First-principles data

Ni6O7 (P-1); r2SCAN+U; electrons per atom (filled shells, Ni 3d): 8.2; band centre from the valence band top (filled shells, Ni 3d): -3.20 eV; electrons per atom (filled shells, O 2p): 5.1; band centre from the valence band top (filled shells, O 2p): -3.61 eV
Au3Ge4RhSr2 (P-4m2); DFT-r2SCAN; electrons per atom (filled shells, Ge 4p): 3.1; band centre from the Fermi level (filled shells, Ge 4p): -3.37 eV
Ca2NiZn (R3m); r2SCAN+rVV10; electrons per atom (filled shells, Ni 3d): 9.2; band centre from the Fermi level (filled shells, Ni 3d): -1.61 eV; electrons per atom (filled shells, Zn 3d): 10; band centre from the Fermi level (filled shells, Zn 3d): -7.42 eV
CuSc2Y (Cmcm); DFT-r2SCAN; electrons per atom (filled shells, Y 4d): 2.2; band centre from the Fermi level (filled shells, Y 4d): -1.09 eV; electrons per atom (filled shells, Sc 3d): 1.9; band centre from the Fermi level (filled shells, Sc 3d): -1.06 eV; electrons per atom (filled shells, Cu 3d): 9.6; band centre from the Fermi level (filled shells, Cu 3d): -3.41 eV
La4S8ScY3 (R-3m); DFT-r2SCAN; electrons per atom (filled shells, S 3p): 4.6; band centre from the Fermi level (filled shells, S 3p): -5.04 eV
BeSnTe4Tl2 (I-42m); r2SCAN+rVV10; electrons per atom (filled shells, Te 5s): 1.7; band centre from the valence band top (filled shells, Te 5s): -10.69 eV; electrons per atom (filled shells, Te 5p): 4.3; band centre from the valence band top (filled shells, Te 5p): -2.12 eV
Cl8Cs3NaRb4 (R-3m); r2SCAN+rVV10; electrons per atom (filled shells, Cs 5p): 6.0; band centre from the valence band top (filled shells, Cs 5p): -5.72 eV; electrons per atom (filled shells, Rb 4p): 6.0; band centre from the valence band top (filled shells, Rb 4p): -8.24 eV; electrons per atom (filled shells, Cl 3p): 5.8; band centre from the valence band top (filled shells, Cl 3p): -0.35 eV
Ba2MoO6Sr (I4/m); DFT-r2SCAN; electrons per atom (filled shells, Ba 5p): 5.9; band centre from the valence band top (filled shells, Ba 5p): -10.76 eV; electrons per atom (filled shells, Mo 4d): 3.3; band centre from the valence band top (filled shells, Mo 4d): -3.71 eV; electrons per atom (filled shells, O 2p): 5.1; band centre from the valence band top (filled shells, O 2p): -1.59 eV
LaScSn (I4/mmm); DFT-r2SCAN; electrons per atom (filled shells, La 5d): 2.2; band centre from the Fermi level (filled shells, La 5d): -1.46 eV; electrons per atom (filled shells, La 4f): 0.1; band centre from the Fermi level (filled shells, La 4f): -1.18 eV; electrons per atom (filled shells, Sc 3d): 1.7; band centre from the Fermi level (filled shells, Sc 3d): -1.25 eV
As4MnNi3Y2 (P-4m2); DFT-r2SCAN; electrons per atom (filled shells, Y 4d): 2.2; electrons per atom (filled shells, Mn 3d): 5.6; band centre from the Fermi level (filled shells, Mn 3d): -2.99 eV; electrons per atom (filled shells, Ni 3d): 8.9; band centre from the Fermi level (filled shells, Ni 3d): -2.29 eV; electrons per atom (filled shells, As 4s): 1.6
CeK3La2O6 (C2/m); r2SCAN+U; electrons per atom (filled shells, Ce 5d): 1.2; band centre from the valence band top (filled shells, Ce 5d): -4.27 eV; electrons per atom (filled shells, Ce 4f): 1.2; band centre from the valence band top (filled shells, Ce 4f): -0.42 eV; electrons per atom (filled shells, O 2p): 4.9; band centre from the valence band top (filled shells, O 2p): -3.79 eV
FeTa2W (P4/mmm); DFT-r2SCAN; electrons per atom (filled shells, Ta 5d): 4.0; band centre from the Fermi level (filled shells, Ta 5d): -2.51 eV; electrons per atom (filled shells, W 5d): 5.1; band centre from the Fermi level (filled shells, W 5d): -2.34 eV; electrons per atom (filled shells, Fe 3d): 6.8; band centre from the Fermi level (filled shells, Fe 3d): -2.14 eV
Ba6Nb4O18Sn (R-3m); DFT-r2SCAN; electrons per atom (filled shells, Nb 4d): 2.6; band centre from the valence band top (filled shells, Nb 4d): -3.13 eV; electrons per atom (filled shells, O 2p): 5.1; band centre from the valence band top (filled shells, O 2p): -1.76 eV
AlRh2Zr (I4/mmm); DFT-r2SCAN; electrons per atom (filled shells, Rh 4d): 8.3; band centre from the Fermi level (filled shells, Rh 4d): -3.22 eV; electrons per atom (filled shells, Zr 4d): 2.9; band centre from the Fermi level (filled shells, Zr 4d): -3.41 eV; electrons per atom (filled shells, Al 3p): 2.2; band centre from the Fermi level (filled shells, Al 3p): -3.66 eV
C9H13N3OSSn (P21); r2SCAN+rVV10; electrons per atom (filled shells, N 2p): 3.3; band centre from the valence band top (filled shells, N 2p): -4.19 eV; electrons per atom (filled shells, H 1s): 0.6; band centre from the valence band top (filled shells, H 1s): -4.86 eV; electrons per atom (filled shells, Sn 5s): 1.0; band centre from the valence band top (filled shells, Sn 5s): -6.75 eV
AlPt8 (I4/mmm); DFT-r2SCAN; electrons per atom (filled shells, Pt 5d): 8.9; band centre from the Fermi level (filled shells, Pt 5d): -3.49 eV; electrons per atom (filled shells, Al 3p): 2.2; band centre from the Fermi level (filled shells, Al 3p): -5.10 eV
C2InNaO6 (R-3); DFT-r2SCAN; electrons per atom (filled shells, In 5s): 0.5; band centre from the valence band top (filled shells, In 5s): -6.46 eV; electrons per atom (filled shells, In 5p): 0.8; band centre from the valence band top (filled shells, In 5p): -5.40 eV; electrons per atom (filled shells, C 2p): 1.4; band centre from the valence band top (filled shells, C 2p): -5.90 eV
FeS3TiTl (P-1); DFT-r2SCAN; electrons per atom (filled shells, Tl 6s): 1.9; band centre from the valence band top (filled shells, Tl 6s): -5.18 eV; electrons per atom (filled shells, Tl 6p): 0.9; electrons per atom (filled shells, Fe 3d): 6.5; band centre from the valence band top (filled shells, Fe 3d): -2.96 eV; electrons per atom (filled shells, Ti 3d): 2.7
AgCuGaInSe4 (I-4); r2SCAN+rVV10; electrons per atom (filled shells, In 5p): 1.5; electrons per atom (filled shells, Ga 4s): 1.0; band centre from the valence band top (filled shells, Ga 4s): -7.88 eV; electrons per atom (filled shells, Ga 4p): 1.7; electrons per atom (filled shells, Se 4p): 4.6; band centre from the valence band top (filled shells, Se 4p): -3.46 eV
AsP (P2/m); r2SCAN+rVV10; electrons per atom (filled shells, As 4s): 1.7; band centre from the Fermi level (filled shells, As 4s): -10.75 eV; electrons per atom (filled shells, As 4p): 3.2; band centre from the Fermi level (filled shells, As 4p): -3.92 eV; electrons per atom (filled shells, P 3p): 3.3; band centre from the Fermi level (filled shells, P 3p): -4.11 eV
LaAu2Ga3 (C2/m); DFT-r2SCAN; electrons per atom (filled shells, Ga 4s): 1.2; band centre from the Fermi level (filled shells, Ga 4s): -6.40 eV; electrons per atom (filled shells, Ga 4p): 2.1; band centre from the Fermi level (filled shells, Ga 4p): -3.38 eV
FFeO4Se (P-1); r2SCAN+U; electrons per atom (filled shells, Fe 3d): 5.6; band centre from the valence band top (filled shells, Fe 3d): -5.65 eV; electrons per atom (filled shells, Se 4p): 1.4; band centre from the valence band top (filled shells, Se 4p): -5.47 eV; electrons per atom (filled shells, O 2p): 4.9; band centre from the valence band top (filled shells, O 2p): -2.35 eV
CoFe (P4mm); DFT-r2SCAN; electrons per atom (filled shells, Fe 3d): 6.7; band centre from the Fermi level (filled shells, Fe 3d): -3.27 eV; electrons per atom (filled shells, Co 3d): 7.8; band centre from the Fermi level (filled shells, Co 3d): -2.98 eV
Co2TaTe3 (P21/m); r2SCAN+rVV10; electrons per atom (filled shells, Te 5p): 4.3; band centre from the Fermi level (filled shells, Te 5p): -3.62 eV